Calculated properties

tetragonal YTaAl in P4/nmm by r2SCAN meta-GGA → color coordinate L* 76, a* (CIELAB colour) -1, CIELAB b* 7, chroma (C*$_{ab}$) 7
tetragonal SrAgAu$_2$In in I-4m2 by r2SCAN meta-GGA → color coordinate L* 87, a* (CIELAB colour) 1, CIELAB b* 4, chroma (C*$_{ab}$) 5
MgNiSn3 in C2/m by r2SCAN meta-GGA → color coordinate L* 84, a* (CIELAB colour) 2, CIELAB b* 3, chroma (C*$_{ab}$) 4
La3Ir3Ga2 in Cmcm by r2SCAN meta-GGA → color coordinate L* 77, a* (CIELAB colour) -2, CIELAB b* 1, chroma (C*$_{ab}$) 2
tetragonal La$_2$Pt$_4$Zn$_3$In in P-4m2 by r2SCAN meta-GGA → color coordinate L* 76, a* (CIELAB colour) 6, CIELAB b* 7, chroma (C*$_{ab}$) 9
Fe2CoAl in Pmmm by r2SCAN meta-GGA → color coordinate L* 77, a* (CIELAB colour) 2, CIELAB b* 0.00, chroma (C*$_{ab}$) 2
orthorhombic Fe$_3$Pt in Cmcm by r2SCAN meta-GGA → color coordinate L* 80, a* (CIELAB colour) -1, CIELAB b* 5, chroma (C*$_{ab}$) 5
cubic MgIr$_2$Al in Fm-3m by r2SCAN meta-GGA → color coordinate L* 73, a* (CIELAB colour) -3, CIELAB b* -2, chroma (C*$_{ab}$) 4
tetragonal V$_3$Mn$_2$Rh in P4/mmm by r2SCAN meta-GGA → color coordinate L* 78, a* (CIELAB colour) 2, CIELAB b* 4, chroma (C*$_{ab}$) 4
tetragonal LaPtGe in I4$_1$md by r2SCAN meta-GGA → color coordinate L* 69, a* (CIELAB colour) 10, CIELAB b* 3, chroma (C*$_{ab}$) 10
Ti4C2As in Cmcm by r2SCAN meta-GGA → color coordinate L* 73, a* (CIELAB colour) 0.00, CIELAB b* -1, chroma (C*$_{ab}$) 1
Y3NiPd in C2/m by r2SCAN meta-GGA → color coordinate L* 80, a* (CIELAB colour) -3, CIELAB b* 5, chroma (C*$_{ab}$) 5